DFT results

| compound | space group | method | remark | result |
|---|---|---|---|---|
| NiFeCrO$_4$ spinel | P4$_1$22, no. 91 | r²SCAN+U | - | effective density of valence states at 300 K 6.2e+20 per cm³; distance to the next valence band of its spin 0.00 eV; distance to the valence top of the other spin 0.73 eV |
| tetragonal GdZnAsO | P4/nmm, no. 129 | DFT-r2SCAN | - | net moment 0.00 μB/atom |
| monoclinic KSeO$_2$H | P2$_1$/m, no. 11 | DFT-r2SCAN | doubtful | hole mass (harmonic mean over directions) 2.700 m_e |
| Fr2NbAt6 | I4/mmm | DFT-HSE06 | - | sizes of the largest moments within atomic spheres (Nb) 0.82 μB |